DFT results

At the r2SCAN level, 121Sb Mössbauer spectroscopy of Hf₅MnSb₂ in I4/mcm shows an antimony isomer shift referenced to InSb of 2.24 mm/s, a Sb quadrupole coupling constant of -6.33 mm/s, a main component V_zz of the EFG tensor at Sb of 14.4 ×10²¹ V/m² and an EFG asymmetry parameter η at the Sb site of 0.82.
According to r2SCAN, 121Sb Mössbauer spectroscopy of TlUSbO₆ in Imma has an antimony isomer shift referenced to InSb of 8.37 mm/s, a Sb quadrupole coupling constant of 0.95 mm/s, a main component V_zz of the EFG tensor at Sb of -2.16 ×10²¹ V/m² and an EFG asymmetry parameter η at the Sb site of 0.82.
At the r2SCAN+rVV10 level, the 121Sb Mössbauer spectrum of Fr2LiSbAt6 in Fm-3m shows an antimony isomer shift referenced to InSb of -7.63 mm/s and a Sb quadrupole coupling constant of 0.00 mm/s.
At the r2SCAN+rVV10 level, 121Sb Mössbauer spectroscopy of Cs₄InSbBr₁₂ in P4/mmm shows an antimony isomer shift referenced to InSb of 2.31 mm/s, a Sb quadrupole coupling constant of 0.60 mm/s, a main component V_zz of the EFG tensor at Sb of -1.36 ×10²¹ V/m² and an EFG asymmetry parameter η at the Sb site of 0.00.
At the r2SCAN+rVV10 level, 121Sb Mössbauer spectroscopy of CsRbAuSb in P2₁/m shows an antimony isomer shift referenced to InSb of 0.96 mm/s, a Sb quadrupole coupling constant of 6.05 mm/s, a main component V_zz of the EFG tensor at Sb of -13.8 ×10²¹ V/m² and an EFG asymmetry parameter η at the Sb site of 0.23.
According to r2SCAN, the 121Sb Mössbauer spectrum of Ti3Pt4Bi2Sb2 in I-42m has an antimony isomer shift referenced to InSb of 1.88 mm/s, a Sb quadrupole coupling constant of 3.50 mm/s, a main component V_zz of the EFG tensor at Sb of -7.97 ×10²¹ V/m² and an EFG asymmetry parameter η at the Sb site of 0.02.
At the r2SCAN+rVV10 level, 121Sb Mössbauer spectroscopy of Ba₆SbSe₂I₃ in C2/m shows an antimony isomer shift referenced to InSb of 1.13 mm/s, a Sb quadrupole coupling constant of -1.27 mm/s, a main component V_zz of the EFG tensor at Sb of 2.89 ×10²¹ V/m² and an EFG asymmetry parameter η at the Sb site of 0.06.
At the r2SCAN level, the 121Sb Mössbauer spectrum of LiMgPdSb in F-43m shows an antimony isomer shift referenced to InSb of 1.71 mm/s and a Sb quadrupole coupling constant of 0.00 mm/s.
At the r2SCAN+rVV10 level, 121Sb Mössbauer spectroscopy of CsRb₂SbBr₆ in P2₁/c shows an antimony isomer shift referenced to InSb of -9.85 mm/s, a Sb quadrupole coupling constant of 0.99 mm/s, a main component V_zz of the EFG tensor at Sb of -2.26 ×10²¹ V/m² and an EFG asymmetry parameter η at the Sb site of 0.54.
According to r2SCAN, 121Sb Mössbauer spectroscopy of GdZnSbO in P4/nmm has an antimony isomer shift referenced to InSb of 0.78 mm/s, a Sb quadrupole coupling constant of -2.92 mm/s, a main component V_zz of the EFG tensor at Sb of 6.66 ×10²¹ V/m² and an EFG asymmetry parameter η at the Sb site of 0.00.
According to r2SCAN, 121Sb Mössbauer spectroscopy of SrSbF₇ in P1̄ has an antimony isomer shift referenced to InSb of 10.15 mm/s, a Sb quadrupole coupling constant of 2.52 mm/s, a main component V_zz of the EFG tensor at Sb of -5.76 ×10²¹ V/m² and an EFG asymmetry parameter η at the Sb site of 0.16.
According to r2SCAN+rVV10, the 121Sb Mössbauer spectrum of Sc3Bi2Sb in Immm has an antimony isomer shift referenced to InSb of 1.35 mm/s, a Sb quadrupole coupling constant of -0.60 mm/s, a main component V_zz of the EFG tensor at Sb of 1.37 ×10²¹ V/m² and an EFG asymmetry parameter η at the Sb site of 0.03.
According to r2SCAN, 121Sb Mössbauer spectroscopy of Zr₆CuSb₂ in P6̄2m has an antimony isomer shift referenced to InSb of 2.14 mm/s, a Sb quadrupole coupling constant of -1.34 mm/s, a main component V_zz of the EFG tensor at Sb of 3.05 ×10²¹ V/m² and an EFG asymmetry parameter η at the Sb site of 0.00.
At the r2SCAN+rVV10 level, 121Sb Mössbauer spectroscopy of TaSb₃S₈ in R3̄m shows an antimony isomer shift referenced to InSb of -4.17 mm/s, a Sb quadrupole coupling constant of 1.42 mm/s, a main component V_zz of the EFG tensor at Sb of -3.25 ×10²¹ V/m² and an EFG asymmetry parameter η at the Sb site of 0.48.
According to r2SCAN+rVV10, the 121Sb Mössbauer spectrum of AmSb in Fm-3m has an antimony isomer shift referenced to InSb of 0.65 mm/s, a Sb quadrupole coupling constant of 1.37 mm/s, a main component V_zz of the EFG tensor at Sb of -3.12 ×10²¹ V/m² and an EFG asymmetry parameter η at the Sb site of 0.00.
According to r2SCAN+rVV10, the 121Sb Mössbauer spectrum of Bi3Sb in Pmm2 has an antimony isomer shift referenced to InSb of -2.17 mm/s, a Sb quadrupole coupling constant of -1.95 mm/s, a main component V_zz of the EFG tensor at Sb of 4.46 ×10²¹ V/m² and an EFG asymmetry parameter η at the Sb site of 0.54.
At the r2SCAN level, the 121Sb Mössbauer spectrum of Nb3Sb(PO4)6 in R3 shows an antimony isomer shift referenced to InSb of -12.66 mm/s, a Sb quadrupole coupling constant of 1.72 mm/s, a main component V_zz of the EFG tensor at Sb of -3.92 ×10²¹ V/m² and an EFG asymmetry parameter η at the Sb site of 0.00.
At the r2SCAN level, 121Sb Mössbauer spectroscopy of GaSbO₃ in Pcca shows an antimony isomer shift referenced to InSb of -6.08 mm/s, a Sb quadrupole coupling constant of 15.32 mm/s, a main component V_zz of the EFG tensor at Sb of -34.9 ×10²¹ V/m² and an EFG asymmetry parameter η at the Sb site of 0.31.
According to r2SCAN, 121Sb Mössbauer spectroscopy of Zr₂ZnSb in P2₁/m has an antimony isomer shift referenced to InSb of 2.19 mm/s, a Sb quadrupole coupling constant of 2.28 mm/s, a main component V_zz of the EFG tensor at Sb of -5.21 ×10²¹ V/m² and an EFG asymmetry parameter η at the Sb site of 0.39.
At the r2SCAN level, 121Sb Mössbauer spectroscopy of RaSbO₂Br in Cmcm shows an antimony isomer shift referenced to InSb of -2.82 mm/s, a Sb quadrupole coupling constant of 12.42 mm/s, a main component V_zz of the EFG tensor at Sb of -28.3 ×10²¹ V/m² and an EFG asymmetry parameter η at the Sb site of 0.30.
At the r2SCAN+rVV10 level, 121Sb Mössbauer spectroscopy of KHgSbBr₆ in P312 shows an antimony isomer shift referenced to InSb of -9.90 mm/s, a Sb quadrupole coupling constant of -0.02 mm/s, a main component V_zz of the EFG tensor at Sb of 0.041 ×10²¹ V/m² and an EFG asymmetry parameter η at the Sb site of 0.00.
At the r2SCAN+rVV10 level, 121Sb Mössbauer spectroscopy of Cd₂SbAt in I4̄2d shows an antimony isomer shift referenced to InSb of 0.99 mm/s, a Sb quadrupole coupling constant of -0.22 mm/s, a main component V_zz of the EFG tensor at Sb of 0.51 ×10²¹ V/m² and an EFG asymmetry parameter η at the Sb site of 0.00.
According to r2SCAN+rVV10, the 121Sb Mössbauer spectrum of CaInSb in I4/mmm has an antimony isomer shift referenced to InSb of 0.19 mm/s, a Sb quadrupole coupling constant of -7.71 mm/s, a main component V_zz of the EFG tensor at Sb of 17.6 ×10²¹ V/m² and an EFG asymmetry parameter η at the Sb site of 0.00.
According to r2SCAN, 121Sb Mössbauer spectroscopy of Sr₂Pd₄Ge₃Sb in P4̄m2 has an antimony isomer shift referenced to InSb of 0.34 mm/s, a Sb quadrupole coupling constant of 8.41 mm/s, a main component V_zz of the EFG tensor at Sb of -19.2 ×10²¹ V/m² and an EFG asymmetry parameter η at the Sb site of 0.00.